DFT results

Q: What does r2SCAN give for tetragonal Au₄Ca₂CuGe₃ (space group P-4m2)?
A: The ħω_p is 4.76 eV, the rms band velocity at the Fermi level is 7.30 ×10⁵ m/s, the ρ_0 × λ is 16.5 ×10⁻¹⁶ Ω m², the ħω_p,min is 4.04 eV, the maximum plasma frequency is 5.09 eV and the figure of merit ρλ along the optimal transport axis is 14.3 ×10⁻¹⁶ Ω m².

Q: What does r2SCAN give for hexagonal Fe₆GeMn (space group P-6m2)?
A: The ħω_p is 3.34 eV, the rms band velocity at the Fermi level is 3.21 ×10⁵ m/s, the ρ_0 × λ is 15.9 ×10⁻¹⁶ Ω m², the ħω_p,min is 2.82 eV, the maximum plasma frequency is 4.19 eV and the figure of merit ρλ along the optimal transport axis is 11.2 ×10⁻¹⁶ Ω m².